At the PBE level, CaF2 (space group Pmc21) shows a volume of the unit cell (6 atoms) of 88.22 Å³ and a volume per atom of 14.70 Å³. At the r2SCAN level, CdIn2SiO6 (space group R3) shows a volume of the unit cell (hexagonal axes, Z = 6) of 671.4 Å³. According to r2SCAN, Lu6SeS4 (space group C2/m) has a volume of the unit cell of 462.4 Å³ and a number of atoms in the cell of 22. According to rev-vdW-DF2, Cs3ScBr6 (space group R-3) has a volume of the unit cell (hexagonal axes, Z = 3) of 1222 Å³. According to PBE, Sr2TiN2Cl2 (space group I4/mmm) has a volume of the unit cell (Z = 2) of 264.6 Å³. At the PET-OMAD-S (machine-learned potential) level, BeCdSnPbAs4 (space group C2) shows a volume of the unit cell of 406.0 Å³, a number of atoms in the cell of 16 and a volume per atom of 25.38 Å³. According to HISS+SOC, Sc2Si3 (space group Imm2) has a volume of the unit cell of 179.5 Å³ and a number of formula units Z of 2. At the r2SCAN+rVV10 level, SrMg5Br12 (space group C2/m) shows a volume of the unit cell (Z = 2) of 1012 Å³. According to PBE+D3(BJ), ReSSe (space group P-6m2) has a volume of the unit cell (Z = 2) of 107.0 Å³ and a volume per atom of 17.83 Å³. According to LDA, CuClI (space group P-1) has a volume of the unit cell of 142.6 Å³ and a number of formula units Z of 2. According to PBEsol, Ag3VSSe3 (space group R3m) has a volume of the unit cell (hexagonal axes, 24 atoms) of 643.8 Å³ and a volume per atom of 26.83 Å³. At the PET-OMat-S (machine-learned potential) level, Ta2GaB (space group P63/mmc) shows a volume of the unit cell of 121.4 Å³, a number of formula units Z of 2 and a volume per atom of 15.18 Å³. According to r2SCAN+rVV10, CuNb2Te4 (space group Pm) has a volume of the unit cell (Z = 1) of 171.3 Å³ and a volume per atom of 24.47 Å³. According to r2SCAN, Ti4Os5Ge (space group P21/m) has a volume of the unit cell (Z = 2) of 288.6 Å³. According to PBEsol+SOC, TiAu (space group P4/mmm) has a volume of the unit cell (2 atoms) of 32.21 Å³. At the HSE06 level, Zr6Co4AgAu (space group I4/mmm) shows a volume of the unit cell of 410.2 Å³ and a number of atoms in the cell of 24. According to LDA, Ta4Mo2C3 (space group P3m1) has a volume of the unit cell of 115.9 Å³ and a number of atoms in the cell of 9. According to rev-vdW-DF2, Fe2BP3O12 (space group P63/m) has a volume of the unit cell of 418.0 Å³ and a number of formula units Z of 2. According to SOGGA, Cs2RbPF6 (space group Fm-3m) has a volume of the unit cell (Z = 4) of 791.3 Å³ and a volume per atom of 19.78 Å³. According to PBE, PdNiAs (space group P-62m) has a volume of the unit cell (9 atoms) of 127.6 Å³. According to r2SCAN, AgIn5S8 (space group F-43m) has a volume of the unit cell of 1289 Å³ and a number of formula units Z of 4. According to PBEsol, ZrTaSiGe (space group Pm) has a volume of the unit cell of 133.1 Å³ and a number of formula units Z of 2. At the PBEsol level, ScGa3C3 (space group P-6m2) shows a volume of the unit cell of 96.17 Å³, a number of atoms in the cell of 7 and a volume per atom of 13.74 Å³. According to PBEsol, Fe2Co3Ga (space group P4/mmm) has a volume of the unit cell (6 atoms) of 66.88 Å³. At the r2SCAN+U level, Rb2W2O7 (space group P21/c) shows a volume of the unit cell (Z = 2) of 340.8 Å³ and a volume per atom of 15.49 Å³. According to r2SCAN, Mg25Al2O28 (space group C2/m) has a volume of the unit cell of 1022 Å³ and a number of formula units Z of 2. According to r2SCAN, LiRhF4 (space group Cmmm) has a volume of the unit cell of 133.6 Å³, a number of formula units Z of 2 and a volume per atom of 11.14 Å³. According to r2SCAN, CsBiN (space group C2/m) has a volume of the unit cell of 454.9 Å³ and a number of formula units Z of 4. At the r2SCAN level, W2AlC (space group P63/mmc) shows a volume of the unit cell (Z = 2) of 105.5 Å³. According to PBEsol, ScNi2In (space group Fm-3m) has a volume of the unit cell (Z = 4) of 236.8 Å³. According to r2SCAN, MgAgAu (space group P-3m1) has a volume of the unit cell (Z = 2) of 105.4 Å³. According to MACE-MPA-0 (machine-learned potential), NaVO2 (space group C2/m) has a volume of the unit cell of 89.79 Å³, a number of atoms in the cell of 8 and a volume per atom of 11.22 Å³.